With PBE, we obtain for Pb2SSe (space group R-3m, #166) a conventional cell volume (hexagonal axes) of 341.1 Å³ and a number of formula units Z of 3.
With PBEsol, we obtain for Ba2H3NO6 (space group P-62m, #189) a volume of the conventional unit cell (Z = 1) of 156.6 Å³.
With vdW-DF, we obtain for LaPdInGa (space group Cmmm, #65) (remark: doubtful: it relaxed to a cell whose proportions differ from the given one's by over 8%) a unit-cell volume (16 atoms) of 397.7 Å³.
Calculations on NaMgI3 (space group C2/c, #15) with r2SCAN yield a unit cell volume of 1588 Å³ and a number of atoms in the cell of 40.
With r2SCAN, we obtain for Ca4Cu4Sb3As (space group I4mm, #107) a volume of the conventional unit cell of 530.3 Å³ and a number of formula units Z of 2.
With PBEsol, we obtain for wadsleyite (Mg2SiO4) (space group Imma, #74) a unit cell volume (56 atoms) of 539.6 Å³.
Calculations on FePd5H (space group P3, #143) with r2SCAN yield a unit cell volume of 91.63 Å³, a number of formula units Z of 1 and a volume per atom of 13.09 Å³.
With PBEsol, we obtain for Ag6InSn (space group P4/mmm, #123) a cell volume (Z = 1) of 143.7 Å³.
With r2SCAN, we obtain for Al3N2Sb (space group Immm, #71) a cell volume V (Z = 2) of 178.7 Å³.
Calculations on Sc2TaC2Br (space group P6_3/mmc, #194) with r2SCAN yield a unit-cell volume of 174.2 Å³ and a number of atoms in the cell of 12.
Calculations on K2N2F (space group C2/m, #12) with r2SCAN yield a volume of the unit cell of 183.2 Å³ and a number of atoms in the cell of 10.
With PBEsol, we obtain for RbBaP (space group P6_3/mmc, #194) a volume of the unit cell of 188.1 Å³ and a number of formula units Z of 2.
Calculations on ScCu2Zn9 (space group P6/mmm, #191) with r2SCAN yield a unit cell volume (Z = 1) of 172.3 Å³.
With PET-OMat-S (machine-learned potential), we obtain for SiSe2 (space group I-42d) a unit cell volume of 333.8 Å³, a number of atoms in the cell of 12 and a volume per atom of 27.82 Å³.
With SevenNet-0 (machine-learned potential), we obtain for NaLiTa2O6 (space group P4/mmm, #123) a unit cell volume of 125.5 Å³ and a number of formula units Z of 1.
Calculations on Ti3Ir2NiZnAl2 (space group Amm2) with LDA yield a volume of the conventional unit cell (Z = 2) of 251.6 Å³.
Calculations on Cd4S3Se (space group P-43m, #215) with PET-OMAD-S (machine-learned potential) yield a volume of the conventional unit cell (8 atoms) of 204.4 Å³.
Calculations on RbNaLiNiO2 (space group I-4m2, #119) with r2SCAN yield a unit cell volume (12 atoms) of 184.1 Å³.
With B1WC, we obtain for B4As3P (space group P-43m, #215) a unit cell volume of 103.4 Å³ and a number of atoms in the cell of 8.
With r2SCAN, we obtain for CaLaPt10 (space group Pmmm, #47) a unit-cell volume of 220.9 Å³, a number of formula units Z of 1 and a volume per atom of 18.41 Å³.
With r²SCAN+rVV10, we obtain for Sc(OH)2Br (space group P-1, #2) a unit cell volume of 148.1 Å³, a number of atoms in the cell of 12 and a volume per atom of 12.34 Å³.
Calculations on Ti5Mn7Sn4 (space group P-43m, #215) with r2SCAN yield a cell volume of 264.6 Å³ and a number of atoms in the cell of 16.
Calculations on tetrataenite (FeNi) with PBEsol yield a cell volume of 21.55 Å³ and a number of formula units Z of 1.
Calculations on GeSn2S3Se3 (space group P3m1, #156) with rev-vdW-DF2 yield a cell volume (9 atoms) of 212.1 Å³.